Simulation summary

Re$_3$SnAs$_6$ [I4/mmm, No. 139], element: Sn by PBEsol, harmonic => upper bound over lower bound of the lowest phononic bandgap from DFT-PBEsol (taken as 1 without a gap) 1, phonon zero-point energy (ZPE) with the PBEsol functional 34.6 meV per atom, harmonic lattice entropy at 298 K from PBEsol phonons 300 J/(mol K), Sn-projected mean phonon frequency from PBEsol 155 cm-1, mean force constant of Sn (PBEsol) 192 N/m, DFT-PBEsol per-axis ⟨u²⟩^(1/2) of Sn at T = 0 K 0.0325 Å
antiperovskite Sc$_3$InN [Pm$\bar{3}$m, No. 221] by PBEsol, harmonic => upper bound over lower bound of the lowest phononic bandgap from DFT-PBEsol (taken as 1 without a gap) 1.26, phonon zero-point energy (ZPE) with the PBEsol functional 46.4 meV per atom, harmonic lattice entropy at 298 K from PBEsol phonons 126.5 J/(mol K)
LaNi2 [I41/amd] by PBEsol, harmonic => upper bound over lower bound of the lowest phononic bandgap from DFT-PBEsol (taken as 1 without a gap) 1, phonon zero-point energy (ZPE) with the PBEsol functional 24.1 meV per atom, harmonic lattice entropy at 298 K from PBEsol phonons 120.3 J/(mol K), vibrational heat capacity at 298 K from PBEsol harmonic phonon calculations 72.0 J/(mol K) [experiment: LaNi2 (phase not stated): standard entropy = 121.95 J/(mol K) (298.15 K, heat capacity integration), heat capacity = 77.06 J/(mol K) (298.15 K)]
CaMg4Ge3 [P4/mmm], element: Ca by PBEsol, harmonic => upper bound over lower bound of the lowest phononic bandgap from DFT-PBEsol (taken as 1 without a gap) 1.11, phonon zero-point energy (ZPE) with the PBEsol functional 32.4 meV per atom, harmonic lattice entropy at 298 K from PBEsol phonons 264.8 J/(mol K), Ca-projected mean phonon frequency from PBEsol 107 cm-1, mean force constant of Ca (PBEsol) 29 N/m, DFT-PBEsol per-axis ⟨u²⟩^(1/2) of Ca at T = 0 K 0.0646 Å
Mg2Si [Fm-3m] by PBEsol, harmonic => upper bound over lower bound of the lowest phononic bandgap from DFT-PBEsol (taken as 1 without a gap) 1, phonon zero-point energy (ZPE) with the PBEsol functional 41.7 meV per atom, harmonic lattice entropy at 298 K from PBEsol phonons 77.1 J/(mol K) [experiment: standard entropy = 18 cal/(mol K) (298 K)]
Ba$_3$Bi$_2$ [P$\bar{3}$m1, No. 164] by PBEsol, harmonic => upper bound over lower bound of the lowest phononic bandgap from DFT-PBEsol (taken as 1 without a gap) 1, phonon zero-point energy (ZPE) with the PBEsol functional 12.0 meV per atom, harmonic lattice entropy at 298 K from PBEsol phonons 280.5 J/(mol K), vibrational heat capacity at 298 K from PBEsol harmonic phonon calculations 123.5 J/(mol K)
TiSiSe [P4/nmm, No. 129] by PBEsol, harmonic => upper bound over lower bound of the lowest phononic bandgap from DFT-PBEsol (taken as 1 without a gap) 1, phonon zero-point energy (ZPE) with the PBEsol functional 45.3 meV per atom, harmonic lattice entropy at 298 K from PBEsol phonons 72.9 J/(mol K)
BePt(CN)$_2$ [R3m, No. 160] by PBEsol, harmonic => upper bound over lower bound of the lowest phononic bandgap from DFT-PBEsol (taken as 1 without a gap) 1.02, phonon zero-point energy (ZPE) with the PBEsol functional 106.1 meV per atom, harmonic lattice entropy at 298 K from PBEsol phonons 93.6 J/(mol K), vibrational heat capacity at 298 K from PBEsol harmonic phonon calculations 96.0 J/(mol K)
ThSnSe [P4/nmm, No. 129] by PBEsol, harmonic => upper bound over lower bound of the lowest phononic bandgap from DFT-PBEsol (taken as 1 without a gap) 1, phonon zero-point energy (ZPE) with the PBEsol functional 22.3 meV per atom, harmonic lattice entropy at 298 K from PBEsol phonons 121.2 J/(mol K)
Ba$_4$BiNTe [I4mm, No. 107], element: Ba by PBEsol, harmonic => upper bound over lower bound of the lowest phononic bandgap from DFT-PBEsol (taken as 1 without a gap) 1.07, phonon zero-point energy (ZPE) with the PBEsol functional 19.7 meV per atom, harmonic lattice entropy at 298 K from PBEsol phonons 339.5 J/(mol K), Ba-projected mean phonon frequency from PBEsol 75 cm-1, mean force constant of Ba (PBEsol) 56 N/m, DFT-PBEsol per-axis ⟨u²⟩^(1/2) of Ba at T = 0 K 0.0446 Å
CaLaTc4Si4 [P4/mmm] by PBEsol, harmonic => upper bound over lower bound of the lowest phononic bandgap from DFT-PBEsol (taken as 1 without a gap) 1.33, phonon zero-point energy (ZPE) with the PBEsol functional 41.7 meV per atom, harmonic lattice entropy at 298 K from PBEsol phonons 283 J/(mol K)
CsInSn$_2$S$_6$ [P$\bar{3}$1m, No. 162] by PBEsol, harmonic => upper bound over lower bound of the lowest phononic bandgap from DFT-PBEsol (taken as 1 without a gap) 1, phonon zero-point energy (ZPE) with the PBEsol functional 33.8 meV per atom, harmonic lattice entropy at 298 K from PBEsol phonons 344 J/(mol K)
Li3Ta3Se4S2 [R3m] by PBEsol, harmonic => upper bound over lower bound of the lowest phononic bandgap from DFT-PBEsol (taken as 1 without a gap) 1.21, phonon zero-point energy (ZPE) with the PBEsol functional 40.6 meV per atom, harmonic lattice entropy at 298 K from PBEsol phonons 329 J/(mol K), vibrational heat capacity at 298 K from PBEsol harmonic phonon calculations 270 J/(mol K)
Li$_2$RhP$_2$ [P4/mbm, No. 127] by PBEsol, harmonic => upper bound over lower bound of the lowest phononic bandgap from DFT-PBEsol (taken as 1 without a gap) 1.03, phonon zero-point energy (ZPE) with the PBEsol functional 52.2 meV per atom, harmonic lattice entropy at 298 K from PBEsol phonons 110.5 J/(mol K)
LiSc$_3$C$_4$ [Immm, No. 71] by PBEsol, harmonic => upper bound over lower bound of the lowest phononic bandgap from DFT-PBEsol (taken as 1 without a gap) 1.04, phonon zero-point energy (ZPE) with the PBEsol functional 77.7 meV per atom, harmonic lattice entropy at 298 K from PBEsol phonons 121.6 J/(mol K)
YCuSe$_2$ [R3m, No. 160], element: Cu by PBEsol, harmonic => upper bound over lower bound of the lowest phononic bandgap from DFT-PBEsol (taken as 1 without a gap) 1.08, phonon zero-point energy (ZPE) with the PBEsol functional 25.2 meV per atom, harmonic lattice entropy at 298 K from PBEsol phonons 154.0 J/(mol K), vibrational heat capacity at 298 K from PBEsol harmonic phonon calculations 95.6 J/(mol K), Cu-projected mean phonon frequency from PBEsol 113 cm-1, DFT-PBEsol per-axis ⟨u²⟩^(1/2) of Cu at T = 298 K 0.133 Å